First-principles data

monoclinic Rb₂U₃NbO₁₂ in C2/m, #12; r2SCAN+U; magnitude of the Nb quadrupole coupling constant 20.0 MHz; highest nuclear quadrupole resonance frequency of niobium 3.33 MHz
chalcopyrite copper indium diselenide in I4̄2d, #122; DFT (r2SCAN); magnitude of the In quadrupole coupling constant 6.24 MHz; highest nuclear quadrupole resonance frequency of indium 1.04 MHz; selenium electric field gradient (Vzz) -15.2 ×10²¹ V/m²; EFG asymmetry parameter η at the Se site 0.53
monoclinic CuInSn₄ in C2/c, #15; DFT (r2SCAN); magnitude of the In quadrupole coupling constant 116 MHz; highest nuclear quadrupole resonance frequency of indium 18.0 MHz
tetragonal SrCoSn₃ in I4mm, #107; DFT (r2SCAN); magnitude of the Co quadrupole coupling constant 12.2 MHz; highest nuclear quadrupole resonance frequency of cobalt 2.60 MHz
monoclinic Ca₈Ni₂Zn in Cm, #8; DFT (r2SCAN); magnitude of the Zn quadrupole coupling constant 5.48 MHz; highest nuclear quadrupole resonance frequency of zinc 1.50 MHz
orthorhombic ordered MgGa₂.₅Al₀.₅ in Pbam, #55; DFT (r2SCAN); magnitude of the Al quadrupole coupling constant 1.52 MHz; highest nuclear quadrupole resonance frequency of aluminum 0.439 MHz
CuNi2(PO4)2 in P21/c; r2SCAN+U; magnitude of the Ni quadrupole coupling constant 21.2 MHz; highest nuclear quadrupole resonance frequency of nickel 10.8 MHz; phosphorus electric field gradient (Vzz) -2.03 ×10²¹ V/m²; EFG asymmetry parameter η at the P site 0.38
rhombohedral gadolinium aluminum borate in R32, #155; DFT (r2SCAN); magnitude of the Al quadrupole coupling constant 1.12 MHz; highest nuclear quadrupole resonance frequency of aluminum 0.299 MHz